[r2SCAN with spin-orbit coupling] rhombohedral Bi2Se3: band gap calculated with r2SCAN including spin-orbit coupling = 0.05 eV, topological E_g (r2SCAN) = 0.00 eV
[r2SCAN with spin-orbit coupling] La2GeI2 in R-3m, No. 166: band gap calculated with r2SCAN including spin-orbit coupling = 0.51 eV, topological E_g (r2SCAN) = 0.00 eV
[r2SCAN with spin-orbit coupling] BaSeO3 in Pm-3m, No. 221: band gap calculated with r2SCAN including spin-orbit coupling = 0.00 eV